According to LDA, BaLi4As2 (space group R-3m) has a hole effective mass (harmonic mean over directions) of 0.349 mₑ.